{"formula": "Ti2HfSn", "sg": "Cmcm", "xc": "HSE06", "cell volume V [Å³]": 303.9, "number of formula units Z": 4}
{"formula": "La2Mg2GeO7", "sg": "P-421m, tetragonal", "xc": "r2SCAN", "unit-cell volume (24 atoms) [Å³]": 344.4}